DFT results

When the (011) surface of Bi4Sc3InO16 (space group P2) is calculated with DFT-r2SCAN, the surface energy is 1.2 J/m2.
When ordered W0.5Mo0.5Tc (331) (space group Fm-3m, no. 225) is calculated with DFT-r2SCAN, the surface energy is 3.0 J/m2.
When a (010) slab of magnesium cadmium selenide (MgCd2Se3) (space group Cc, no. 9) is calculated with r2SCAN+rVV10, the surface energy is 0.5 J/m2.
When a (101) slab of vanadium manganese carbide (VMnC) (space group P2_12_12, no. 18) is calculated with DFT-r2SCAN, the surface energy is 2.4 J/m2.
When a (0001) slab of thallium neodymium telluride (TlNdTe2) (space group R-3m, no. 166) (top layer a half layer of Tl, then Te) is calculated with r2SCAN+rVV10, the surface energy is 0.3 J/m2.
When tetragonal spinel Cu2GeO4 (112) (top layer a half layer of O, then a half layer of Cu, a half layer of O and O) is calculated with DFT-r2SCAN, the surface energy is 1.2 J/m2.
We ran DFT-HSE06 on VGeSb (100) (space group P4/nmm, no. 129) (film thickness 9.0 Å) (remark: doubtful: it includes the strain energy of another functional's geometry) and found that its surface energy is 1.1 J/m2.
When a (10-11) slab of strontium magnesium molybdenum oxide (SrMgMo3O8) (space group P6_3mc, no. 186) is calculated with r2SCAN+U (remark: may be polar), the surface energy is 1.1 J/m2.